{"formula": "zinc blende AlAs", "sg": "F4̄3m, cubic", "xc": "PET-OMat-S (machine-learned potential)", "cell volume [Å³]": 188.4, "number of formula units Z": 4}
{"formula": "BaIrBr₆", "sg": "R3̄m, rhombohedral", "xc": "DFT (PBEsol)", "cell volume (hexagonal axes) [Å³]": 692.4, "number of formula units Z": 3}
{"formula": "MgZnTe₂", "sg": "Pna2₁, orthorhombic", "xc": "r2SCAN meta-GGA", "unit cell volume [Å³]": 498.7, "number of formula units Z": 4}
{"formula": "LiCaPb2", "sg": "F-43m", "xc": "MACE-MPA-0 (machine-learned potential)", "cell volume [Å³]": 463.9, "number of formula units Z": 4}
{"formula": "Pb₂SeTe", "sg": "Pmn2₁, orthorhombic", "xc": "r2SCAN+rVV10", "unit cell volume [Å³]": 255.7, "number of formula units Z": 2}
{"formula": "ScHSe", "sg": "P6̄m2, hexagonal", "xc": "r2SCAN+rVV10", "volume of the conventional unit cell (3 atoms) [Å³]": 41.28}
{"formula": "Sn₄GeSeTe₄", "sg": "R3m, rhombohedral", "xc": "DFT (PBE)", "cell volume V (hexagonal axes) [Å³]": 937.0, "number of formula units Z": 3}
{"formula": "TaSiGe2", "sg": "P3m1", "xc": "DFT (PBE)", "unit cell volume (4 atoms) [Å³]": 93.99}
{"formula": "Eu4Sb2O", "sg": "I4/mmm", "xc": "DFT (PBEsol)", "unit-cell volume (14 atoms) [Å³]": 374.5, "volume per atom [Å³]": 26.75}
{"formula": "Bi₆Te₇S", "sg": "Cm, monoclinic", "xc": "rev-vdW-DF2", "unit cell volume [Å³]": 941.5, "number of formula units Z": 2, "volume per atom [Å³]": 33.62}
{"formula": "Cu2SiO4", "sg": "I-42d", "xc": "HSE03", "unit-cell volume [Å³]": 316.6, "number of atoms in the cell": 28}
{"formula": "CaZnSSe", "sg": "P4̄m2, tetragonal", "xc": "PET-OMat-S (machine-learned potential)", "unit cell volume [Å³]": 218.3, "number of formula units Z": 2}
{"formula": "RaZn₂P₂", "sg": "P3̄m1, trigonal", "xc": "DFT (PBEsol)", "cell volume V [Å³]": 111.2, "number of formula units Z": 1}
{"formula": "CsInGe2Te6", "sg": "P1", "xc": "r2SCAN+rVV10", "cell volume V (Z = 1) [Å³]": 366.2}
{"formula": "Ba₃SrAsSe₂I", "sg": "Pm, monoclinic", "xc": "B3LYP", "cell volume (8 atoms) [Å³]": 313.2, "volume per atom [Å³]": 39.15}
{"formula": "Ga₂B₄N₃P₃", "sg": "P3m1, trigonal", "xc": "DFT (PBEsol)", "volume of the unit cell [Å³]": 129.9, "number of atoms in the cell": 12, "volume per atom [Å³]": 10.82}